AlAgO2 (P63/mmc) by DFT-r2SCAN -> unit-cell volume 87.92 Å³, number of atoms in the cell 8
AlNi2Nb (P4/mmm) by DFT-PBEsol -> unit cell volume (Z = 1) 50.86 Å³
NiS3O9 (Cc) by r2SCAN+U -> unit cell volume (Z = 4) 722.8 Å³
SnSi2O6 (C222) by rigid-ion Morse (force field) -> unit cell volume (Z = 2) 302.6 Å³
NbInBa2O6 (P4/mmm) by DFT-PBE -> unit-cell volume (Z = 1) 148.2 Å³, volume per atom 14.82 Å³
Pb2I3Br (P21/m) by r2SCAN+rVV10 -> cell volume 432.2 Å³, number of atoms in the cell 12
BiTlSe4 (P4/nbm) by r2SCAN+rVV10 -> cell volume (12 atoms) 329.9 Å³
CoLa2Sb4 (P-4m2) by DFT-r2SCAN -> conventional cell volume (Z = 1) 196.6 Å³
InTi2N MAX phase by MACE-MPA-0 (machine-learned potential) -> unit-cell volume 116.9 Å³, number of formula units Z 2, volume per atom 14.61 Å³
InBrCl2 (P1) by r2SCAN+D3(BJ) -> conventional cell volume (Z = 2) 226.6 Å³
AgZn5 (P4/mmm) by MACE-MPA-0 (machine-learned potential) -> unit cell volume 92.11 Å³, number of formula units Z 1
GaInZnTe2S2 (P1) by PET-MAD-S 1.6 (machine-learned potential) -> cell volume V (Z = 1) 190.5 Å³
VTiAs2 (P-3m1) by DFT-PBEsol -> unit cell volume 63.76 Å³, number of formula units Z 1, volume per atom 15.94 Å³
Al3Ni2Ag (P2/m) by PET-OMat-S (machine-learned potential) -> unit cell volume (Z = 1) 82.13 Å³
AlGa2ScO6 (R3) by SevenNet-l3i5 (machine-learned potential) -> unit cell volume (hexagonal axes) 303.9 Å³, number of atoms in the cell 30, volume per atom 10.13 Å³
TiHf4Sc (Amm2) by r2SCAN+SOC -> volume of the conventional unit cell 259.6 Å³, number of atoms in the cell 12